First-principles data

Formula	Symmetry	Theory	Remark	Result
FrNa<sub>2</sub>Cu<sub>3</sub>P<sub>2</sub>	R-3m	PET-MAD-S 1.6 (machine-learned potential)	-	unit cell volume (hexagonal axes, 24 atoms) 575.1 Å³
InSc<sub>3</sub>Al<sub>2</sub>N<sub>6</sub>	Cm	PET-MAD-S 1.6 (machine-learned potential)	-	unit cell volume 296.2 Å³; number of formula units Z 2
ZrPd5Zn4	P4/mmm	DFT (PBEsol)	-	unit cell volume (10 atoms) 144.8 Å³
Sr<sub>2</sub>Co<sub>3</sub>Sb<sub>4</sub>	P-4m2	DFT (PBEsol)	-	unit cell volume 200.8 Å³; number of formula units Z 1
Ca<sub>3</sub>Zn<sub>3</sub>Al	Cmcm	DFT (r2SCAN)	-	unit cell volume (28 atoms) 665.3 Å³
CuSn2As3	Cc	DFT (r2SCAN)	-	unit cell volume (24 atoms) 613.5 Å³
TlTaBr<sub>6</sub>	I-4	vdW-DF-cx	-	unit cell volume (16 atoms) 532.3 Å³
VMoSiC3	P3m1	mBEEF	-	unit cell volume 68.53 Å³; number of formula units Z 1; volume per atom 11.42 Å³
white tin (elemental tin)	-	DFT (LDA)	-	unit cell volume 104.1 Å³; number of atoms in the cell 4
CuHg2GaTe3S	P1	GAM	-	unit cell volume (8 atoms) 254.3 Å³; volume per atom 31.79 Å³
MgNi<sub>4</sub>S<sub>6</sub>	R-3	DFT (PBEsol)	-	unit cell volume (hexagonal axes, 33 atoms) 468.7 Å³; volume per atom 14.20 Å³
GaIn<sub>3</sub>N<sub>4</sub>	P-43m	DFT (PBEsol)	-	unit cell volume 115.1 Å³; number of formula units Z 1; volume per atom 14.38 Å³
CdZn<sub>5</sub>S<sub>4</sub>Se<sub>2</sub>	P3m1	DFT (r2SCAN)	-	unit cell volume 258.2 Å³; number of atoms in the cell 12
copper(II) oxysulfate (Cu<sub>2</sub>O(SO<sub>4</sub>))	Pnnm	DFT (r2SCAN)	-	unit cell volume (32 atoms) 411.8 Å³
IrTeCl	P3m1	DFT (r2SCAN)	-	unit cell volume (3 atoms) 76.17 Å³; volume per atom 25.39 Å³
CuAg8	I4/mmm	DFT (r2SCAN)	-	unit cell volume (18 atoms) 300.1 Å³; volume per atom 16.67 Å³
iron monosilicide (FeSi)	Pm-3m	DFT (r2SCAN)	-	unit cell volume (2 atoms) 20.28 Å³
Zn4CdS4Se	I-4	Stillinger-Weber (force field)	-	unit cell volume 430.3 Å³; number of formula units Z 2; volume per atom 21.52 Å³
elemental bismuth-IV	-	DFT (PBE)	-	unit cell volume 521.9 Å³; number of atoms in the cell 16
TaNb<sub>4</sub>Rh<sub>5</sub>	P4/mmm	DFT (r2SCAN)	-	unit cell volume 156.3 Å³; number of formula units Z 1; volume per atom 15.63 Å³
HfTiV<sub>2</sub>Se<sub>8</sub>	Cmm2	DFT (PBE)	-	unit cell volume 550.4 Å³; number of formula units Z 2; volume per atom 22.94 Å³
Cs<sub>3</sub>Sb<sub>2</sub>I<sub>6</sub>Cl<sub>3</sub>	P3m1	r2SCAN+rVV10	-	unit cell volume 592.6 Å³; number of formula units Z 1; volume per atom 42.33 Å³
palladium monotelluride (PdTe)	P6<sub>3</sub>mc	DFT (LDA)	-	unit cell volume (4 atoms) 98.35 Å³
rubidium auride (RbAu)	Pm-3m	DFT (PBEsol)	-	unit cell volume (2 atoms) 65.23 Å³; volume per atom 32.61 Å³
CsLu4F13	Cm	r2SCAN0	-	unit cell volume 1793 Å³; number of formula units Z 6
Fe3Co4Ge2	P-3m1	HISS	doubtful	unit cell volume 108.8 Å³; number of formula units Z 1
α-quartz-type gallium(III) arsenate	-	DFT (r2SCAN)	-	unit cell volume 247.5 Å³; number of formula units Z 3
NaB<sub>2</sub>AsO<sub>6</sub>	P4<sub>3</sub>2<sub>1</sub>2	DFT (r2SCAN)	-	unit cell volume (40 atoms) 396.0 Å³
CuAl2SeTe3	P1	MACE-MPA-0 (machine-learned potential)	-	unit cell volume (7 atoms) 203.8 Å³
NbW<sub>2</sub>Se<sub>2</sub>S<sub>3</sub>Cl	Pm	HSE06+D3	-	unit cell volume 323.6 Å³; number of formula units Z 2
MgSn<sub>2</sub>O<sub>5</sub>	Cmcm	hybrid DFT (HSE06)	-	unit cell volume (32 atoms) 413.4 Å³
BaCa<sub>2</sub>Y	P4/mmm	DFT (PBEsol)	-	unit cell volume (Z = 1) 164.1 Å³